Computed values

We ran r2SCAN on hexagonal CaPd6Bi4 (No. 187) and found that its volume-normalised absorption cross-section of a small spherical particle in water over 400–700 nm is 22 μm²/μm³ and its volume-normalised absorption cross-section of a small spherical particle in water over 700–1350 nm is 5.7 μm²/μm³.
We ran r2SCAN on the (10-10) surface plane of hcp Gd (outermost layer Gd, subsurface Gd) and found that its site-projected magnetic moment of the outermost Gd atoms is 7.73 μ_B.
We ran r2SCAN on CrTeS (F-43m) and found that its phonon contribution to the Helmholtz free energy (T = 50 K) is 33 meV/atom, its phonon contribution to the Helmholtz free energy (T = 100 K) is 29 meV/atom, its phonon contribution to the Helmholtz free energy (T = 200 K) is 8 meV/atom, its phonon contribution to the Helmholtz free energy (T = 298 K) is -23 meV/atom, its phonon contribution to the Helmholtz free energy (T = 600 K) is -159 meV/atom and its phonon contribution to the Helmholtz free energy (T = 1000 K) is -399 meV/atom.
When InAlSnF6 (Cm) is calculated with r2SCAN+rVV10, the density-of-states mass md* for holes is 9.6 m0, the effective density of states at the valence band edge at 300 K is 7.5e+20 cm⁻³ and the splitting of the top two valence bands is 1.06 eV.
When tetragonal Sc3RhCo2 (No. 139) (I4/mmm chemical order, 56% hetero-pairs) is calculated with PBEsol, the formation energy per atom is -0.6 eV per atom.
When C15H17O4P (P21) is calculated with r2SCAN+rVV10, the effective mass of holes in the a direction is 1.0 m0 and the hole effective mass along [010] is 4.1 m0.
When trigonal CsBa2Au2Bi (No. 164) is calculated with r2SCAN+rVV10, the bulk modulus B is 28 GPa.
We ran r2SCAN with HSE06 band edges on Sb on the Te site in rhombohedral Mg3TeO6 (No. 148) (on the 3a site, fractional coordinates 0, 0, 0) (remark: further charges may be stable) and found that its ZPL energy for electron capture by the 0 charge state is 3.59 eV, its relaxation energy for electron capture in charge state 0 is 1.40 eV, its mean phonon energy ħω for electron capture at q = 0 is 62 meV, its lower-bound estimate of the Huang–Rhys parameter S for electron trapping in charge state 0 is 22.7, its classical nonradiative multiphonon (NMP) barrier for electron capture in charge state 0 is 0.85 eV and its luminescence peak if a centre of charge 0 captures an electron radiatively is 2.19 eV.
When monoclinic MnGa2Br6Cl2 (No. 12) is calculated with r2SCAN+U+rVV10, the hole effective mass at 17° from [10−1] is 3.4 m0, the hole effective mass along [010] is 13 m0 and the hole effective mass at 20° from [101] is 37 m0.
When tetragonal V2AuAl (No. 123) is calculated with r2SCAN, the net magnetic moment μ is 0.0 μ_B/atom.
We ran optB88-vdW on cubic Ba4CaSn3O12 (No. 229) and found that its density of electronic states g(E) within roughly 0.4 eV on either side of the Fermi level is 0.728 states/eV per atom.
We ran r2SCAN on the (100) surface of CaAlSiO4F (C2/c) (ending in O over O and CaAlSiF, from the bulk band edges) and found that its surface ionisation energy is 7.4 eV.
When cubic V6GaP (No. 200) is calculated with r2SCAN, the principal EFG component Vzz at the V site is -2.21 ×10²¹ V/m², the electric field gradient asymmetry η at the vanadium nucleus is 0.92, the absolute value of the nuclear quadrupole coupling constant of vanadium is 2.78 MHz, the highest ν_NQR(V) is 0.541 MHz, the principal EFG component Vzz at the Ga site is 0.00 ×10²¹ V/m² and the principal EFG component Vzz at the P site is 0.00 ×10²¹ V/m².
When CsKRb2Ca4As4 (I4mm) is calculated with DD-RSH-CAM, the strong-absorption edge at α = 10 × 10⁴ cm⁻¹ is 2.970 eV, the reflectance R at λ = 589 nm is 19.65 %, the refractive index n (λ = 589 nm) is 2.593, the k (589 nm) is 0.000, the refractive index n (λ = 193 nm) is 0.981 and the k (193 nm) is 1.563.
We ran r2SCAN on orthorhombic CaScO(BO3) (No. 62) (calculated at 300 K) and found that its lattice contribution to the thermal conductivity along a within one grain of size 100 nm is 2.2 W/m-K, its phonon thermal conductivity in the b direction inside one 100 nm grain is 3.5 W/m-K and its phonon thermal conductivity in the c direction inside one 100 nm grain is 2.2 W/m-K.
We ran r2SCAN on orthorhombic GdLu7O12 (No. 24) and found that its elastic tensor component C44 is 79.1 GPa, its elastic tensor component C55 is 80.6 GPa and its elastic tensor component C66 is 81.1 GPa.
When orthorhombic Pb3O2(SO4) (No. 63) is calculated with r2SCAN+rVV10 shifted to the HSE06 gap, the long-wavelength limit of the optical refractive index n∞ is 1.99, the optical permittivity ε_opt is 3.97, the refractive index n (λ = 589 nm) is 2.05, the double refraction at long wavelengths is 0.037, the birefringence at 589 nm is 0.040 and the Vd is 24.
We ran r2SCAN on Gd3Ru (Pnma) and found that its cell volume per atom is 27 Å^3/atom.
When CuMgScS3 (P21/m) is calculated with r2SCAN, the elastic tensor component C11 is 113 GPa, the elastic tensor component C12 is 35.0 GPa, the elastic tensor component C13 is 50.7 GPa, the elastic tensor component C22 is 172 GPa, the elastic tensor component C23 is 40.6 GPa and the elastic tensor component C33 is 120 GPa.
When hexagonal Hf4InC3 (No. 194) is calculated with r2SCAN, the density of states at the Fermi energy including spin-orbit interaction is 0.19 per eV per atom.
We ran r2SCAN on rhombohedral Ba2CaSbO6 (No. 148) and found that its principal EFG component Vzz at the Ba site is 0.28 ×10²¹ V/m², its electric field gradient asymmetry η at the barium nucleus is 0.00, its absolute value of the nuclear quadrupole coupling constant of barium is 1.58 MHz, its highest ν_NQR(Ba) is 0.791 MHz, its principal EFG component Vzz at the Ca site is 0.06 ×10²¹ V/m² and its electric field gradient asymmetry η at the calcium nucleus is 0.00.
We ran r2SCAN on LaPd6Au (P4/mmm) and found that its shear modulus μ is 36.1 GPa, its Young's modulus (Y) is 99.8 GPa, its Poisson's ratio is 0.38, its mass density is 11.9 g/cc, its bulk modulus under hydrostatic loading is 140 GPa and its AU is 2.0.
When triclinic C9H9NO3S (No. 2) is calculated with r2SCAN+rVV10, the E above hull is 250 meV/atom, the cohesive energy is 4.89 eV per atom and the mass density is 1.62 g/cc.
We ran r2SCAN on SrZn2GaAl (I4mm) and found that its L* is 78, its redness (a*) is -7, its b* (CIELAB color) is 2 and its CIELAB chroma C* is 7.
We ran r2SCAN with HSE06 band edges on the CdTe(110)/In interface (remark: this method failed a lab check: a barrier's change between two contacts on one III–V crystal; this method failed a lab check: a barrier's change between two nitrides or other such compounds on Si or Ge) and found that its n-type Schottky barrier height is 0.07 eV and its p-type Schottky barrier height is 1.17 eV. Experimentally, In on CdTe has a Schottky barrier for electrons of 0.69 eV (300 K, n-type, highest reported value).
We ran r2SCAN with HSE06 band edges on an Au vacancy in hexagonal CuAuGa2O4 (No. 187) (Δμ at the growth limit of lowest defect ΔHf) and found that its E_form at the VBM (q = 0) is 0.68 eV and its E_form at the VBM (q = -1) is 0.74 eV.
When monoclinic Rb2PbSi2O7 (No. 15) is calculated with r2SCAN, the Rb 4p orbital occupancy per atom is 6.0, the occupied Rb 4p band center relative to the valence band maximum is -8.54 eV, the Pb 6s orbital occupancy per atom is 0.8, the occupied Pb 6s band center relative to the valence band maximum is -7.59 eV, the Pb 6p orbital occupancy per atom is 0.9 and the occupied Pb 6p band center relative to the valence band maximum is -4.13 eV.
When monoclinic CaVF6 (No. 12) is calculated with r2SCAN+U, the formation energy per atom is -3.5 eV per atom.
We ran HSE06 on Tl2PuBrCl4 (R-3m) and found that its computed band gap Eg is 2.9 eV.
When monoclinic SrHfGeO5 (No. 15) is calculated with r2SCAN, the principal EFG component Vzz at the Sr site is 11.8 ×10²¹ V/m², the electric field gradient asymmetry η at the strontium nucleus is 0.62, the absolute value of the nuclear quadrupole coupling constant of strontium is 86.8 MHz, the highest ν_NQR(Sr) is 14.0 MHz, the principal EFG component Vzz at the Hf site is -39.2 ×10²¹ V/m² and the electric field gradient asymmetry η at the hafnium nucleus is 0.26.
When cubic Na4BaPd3F12 (No. 204) is calculated with r2SCAN, the cell volume per atom is 14 Å^3/atom.
We ran r2SCAN on Mg2Pd3Zn4 (C2/m) and found that its imaginary part of the dielectric constant due to interband transitions at 3 eV is 9.4 and its imaginary part of the dielectric constant due to interband transitions at 5 eV is 5.9.